{"compound": "tetragonal BeAg2TiO4", "space_group": "#121", "method": "SevenNet-l3i5 (machine-learned potential)", "cell volume V (Z = 2) [Å³]": 197.6, "volume per atom [Å³]": 12.35}
{"compound": "monoclinic BaTe3 (barium tritelluride)", "space_group": "#12", "method": "PET-OMat-S (machine-learned potential)", "unit-cell volume [Å³]": 309.7, "number of formula units Z": 2}
{"compound": "rhombohedral RhCu5", "space_group": "#155", "method": "GGA-PBEsol", "unit-cell volume (hexagonal axes) [Å³]": 212.7, "number of formula units Z": 3}
{"compound": "tetragonal Cu2Co3Ni3", "space_group": "#99", "method": "MACE-MPA-0 (machine-learned potential)", "cell volume [Å³]": 89.62, "number of atoms in the cell": 8}
{"compound": "tetragonal RbNa2Mn2F7", "space_group": "#139", "method": "PBE+U", "unit-cell volume [Å³]": 371.3, "number of atoms in the cell": 24, "volume per atom [Å³]": 15.47}
{"compound": "orthorhombic Cs8Li5Cu3Te8", "space_group": "#16", "method": "HSE06+D3", "cell volume V (24 atoms) [Å³]": 739.7}
{"compound": "monoclinic BeZnHg3Te5", "space_group": "#6", "method": "r²SCAN", "volume of the conventional unit cell [Å³]": 628.4, "number of formula units Z": 2}
{"compound": "CsLiCoF4", "space_group": "P21/c", "method": "PBE+U", "cell volume [Å³]": 537.9, "number of formula units Z": 4, "volume per atom [Å³]": 19.21}
{"compound": "trigonal CaIrPtO6", "space_group": "#149", "method": "PET-OMat-S (machine-learned potential)", "unit-cell volume [Å³]": 120.3, "number of atoms in the cell": 9, "volume per atom [Å³]": 13.37}
{"compound": "hexagonal CoNi", "space_group": "#187", "method": "GGA-PBEsol", "cell volume V (2 atoms) [Å³]": 20.78}
{"compound": "Ga2SeS", "space_group": "P21/m", "method": "rev-vdW-DF2", "cell volume V [Å³]": 187.8, "number of formula units Z": 2}
{"compound": "tetragonal Ti8Ge", "space_group": "#139", "method": "GFN1-xTB (tight binding)", "conventional cell volume (Z = 2) [Å³]": 310.4}
{"compound": "monoclinic Ge3MoTe3O2F16", "space_group": "#5", "method": "r2SCAN+rVV10", "volume of the conventional unit cell (100 atoms) [Å³]": 1486}
{"compound": "monoclinic Rb4CaO3", "space_group": "#9", "method": "r²SCAN", "unit cell volume [Å³]": 715.8, "number of atoms in the cell": 32, "volume per atom [Å³]": 22.37}
{"compound": "hexagonal WNbS4", "space_group": "#187", "method": "r2SCAN+D3(BJ)", "cell volume [Å³]": 111.9, "number of formula units Z": 1, "volume per atom [Å³]": 18.66}
{"compound": "monoclinic YSi2 (yttrium disilicide)", "space_group": "#12", "method": "PET-MAD-S 1.6 (machine-learned potential)", "unit cell volume [Å³]": 238.4, "number of formula units Z": 4}